Computed values

Q: What does r2SCAN+rVV10 give for Sr8Sb4OF2 (I4/mmm)?
A: The me* in the ab plane is 0.21 m_e and the electron mass parallel to the c-axis is 1.4 m_e.

Task: estimate the DFT (r2SCAN) result for LaAsP (P21/c).
Answer: mn* at 18° to the bc-plane normal 0.26 m_e, b-axis electron effective mass 0.49 m_e and electron mass 18° off the c-axis 0.96 m_e

Task: estimate the DFT (r2SCAN) result for Li2(OH)I (Pnma).
Answer: b-axis electron effective mass 0.41 m_e, electron mass parallel to the c-axis 0.42 m_e and electron effective mass me* along the a direction 0.46 m_e

Task: estimate the DFT (r2SCAN) result for Na2PbRu3O8 (R3m).
Answer: me* in the ab plane 26 m_e and electron mass parallel to the c-axis 47 m_e

Q: What does r2SCAN+rVV10 give for Co(NH3)3(CN)3 (R-3)?
A: The electron mass parallel to the c-axis is 37 m_e.

Q: What does DFT (r2SCAN) give for LiCaP3O9 (P-1)?
A: The effective mass of electrons at an angle of 5° to the crystallographic a axis is 0.51 m_e, the electron effective mass me* at 26° to [011] is 0.54 m_e and the conduction-band effective mass 21° off the ac-plane normal is 0.63 m_e.

Task: estimate the r2SCAN+rVV10 result for C16H13NO2 (P-1).
Answer: effective mass of electrons at an angle of 6° to the crystallographic a axis 2.7 m_e, electron effective mass me* (8° off the b-axis) 4.9 m_e and conduction-band effective mass at 5° from the normal to the (001) plane 25 m_e

Q: What does r2SCAN+rVV10 give for RbYNiS3 (P21/m)?
A: The b-axis electron effective mass is 0.51 m_e, the conduction-band effective mass at 13° from the normal to the (001) plane is 6.2 m_e and the effective mass of electrons at an angle of 13° to the crystallographic a axis is 26 m_e.